First-principles data

We ran TASK on Mg<sub>7</sub>NaK<sub>6</sub>H<sub>8</sub>F<sub>13</sub> in Cm, no. 8 and found that its calculated smallest vertical gap minus fundamental gap at the TASK level is 0.00 eV.
We ran TASK on Li3YAs2 in P-3m1 and found that its calculated smallest vertical gap minus fundamental gap at the TASK level is 1.10 eV.